Calculated properties

Within MACE-MPA-0 (machine-learned potential), Ti3Nb2Zn [Cmmm, no. 65] (remark: doubtful: it relaxed to a cell whose proportions differ from the given one's by over 8%) is found to have a frequency of the lowest Γ-point optical mode (negative values denote imaginary frequencies) of 71.97 cm-1.
PtIn4 [Im-3m, no. 229] was studied in optB88-vdW, where its frequency of the lowest Γ-point optical mode (negative values denote imaginary frequencies) equals -25.27 cm-1.